Computed values

Q: What does GGA-PBEsol give for trigonal Ca3N2 (space group P-3m1, trigonal)?
A: The volume of the unit cell is 84.28 Å³ and the number of formula units Z is 1.

Task: estimate the GGA-PBE result for cubic IrSn2 (space group Fm-3m, cubic).
Answer: cell volume 266.3 Å³ and number of atoms in the cell 12

Q: What does GGA-PBEsol give for CoNiCu (space group C2/m)?
A: The conventional cell volume (Z = 4) is 128.2 Å³.

Q: What does r2SCAN+rVV10 give for monoclinic Li2NbOF5 (space group Cm, monoclinic)?
A: The conventional cell volume (18 atoms) is 189.5 Å³.

Q: What does MACE-MPA-0 (machine-learned potential) give for tetragonal NaS4I (space group I41/amd, tetragonal)?
A: The conventional cell volume (Z = 4) is 687.7 Å³ and the volume per atom is 28.66 Å³.

Task: estimate the MACE-MPA-0+D3(BJ) (machine-learned potential) result for orthorhombic MgGaAlO4 (space group Imma, orthorhombic).
Answer: unit cell volume 280.6 Å³ and number of formula units Z 4

Task: estimate the DFT-LDA result for L12 FePd3 (space group Pm-3m).
Answer: conventional cell volume 54.28 Å³, number of formula units Z 1 and volume per atom 13.57 Å³

Task: estimate the GGA-PBE result for tetragonal NbAs (space group I41md, tetragonal).
Answer: cell volume V (8 atoms) 141.5 Å³

Q: What does DFT-LDA give for trigonal Ce2HfO6 (space group P-3m1, trigonal)?
A: The unit cell volume (9 atoms) is 107.9 Å³.

Task: estimate the r²SCAN result for rock-salt InP (space group Fm-3m).
Answer: volume of the conventional unit cell (8 atoms) 165.9 Å³

Task: estimate the PET-MAD-S 1.6 (machine-learned potential) result for triclinic CdHgZn2Se3Te (space group P1, triclinic).
Answer: volume of the unit cell 217.5 Å³ and number of formula units Z 1

Q: What does revTPSS give for cubic CaTiO3 (space group Pm-3m, cubic)?
A: The volume of the conventional unit cell is 58.30 Å³, the number of formula units Z is 1 and the volume per atom is 11.66 Å³.

Task: estimate the GGA-PBE result for SiSn (space group P63mc).
Answer: conventional cell volume (4 atoms) 111.5 Å³

Task: estimate the GGA-PBEsol result for tetragonal Cs4WO5 (space group I4, tetragonal).
Answer: cell volume 454.4 Å³, number of atoms in the cell 20 and volume per atom 22.72 Å³

Task: estimate the r²SCAN result for triclinic Rb2W4O13 (space group P1, triclinic).
Answer: volume of the unit cell (57 atoms) 843.0 Å³

Task: estimate the HSEsol result for tetragonal SmBi2O4Br (space group P4/mmm, tetragonal).
Answer: volume of the unit cell 137.2 Å³ and number of atoms in the cell 8

Q: What does GGA-PBEsol give for hexagonal ScAuSi (space group P-62m, hexagonal)?
A: The volume of the conventional unit cell (Z = 3) is 152.4 Å³.

Task: estimate the GGA-PBE result for hexagonal TaSbS2 (space group P-6m2, hexagonal).
Answer: unit cell volume 84.56 Å³ and number of atoms in the cell 4

Q: What does GGA-PBEsol give for wolframite-type ScNbO4 (space group P2/c)?
A: The unit cell volume (12 atoms) is 138.4 Å³ and the volume per atom is 11.53 Å³.

Task: estimate the GGA-PBEsol result for Ta3CS2 (space group Amm2).
Answer: cell volume 365.5 Å³ and number of formula units Z 4

Q: What does HSE give for monoclinic Ca3Lu3As2PS3 (space group Cm, monoclinic)?
A: The cell volume is 556.3 Å³ and the number of atoms in the cell is 24.

Task: estimate the r²SCAN result for hexagonal Zr3Co2Sn3 (space group P-62m, hexagonal).
Answer: unit-cell volume 152.0 Å³, number of formula units Z 1 and volume per atom 19.00 Å³

Task: estimate the r²SCAN result for Be2TiO4 (space group P21212).
Answer: cell volume 122.6 Å³ and number of atoms in the cell 14

Task: estimate the r²SCAN result for orthorhombic HfSnO4 (space group P21212, orthorhombic).
Answer: cell volume 144.6 Å³ and number of formula units Z 2